Calculated properties

We ran r²SCAN+SOC on Sc₃RuGa₂Zn₃ (P-62m) and found that its E_form is -0.48 eV per atom.
When ScZr₂Ag (P4mm) is calculated with DFT (r2SCAN), the E_form is -0.08 eV per atom.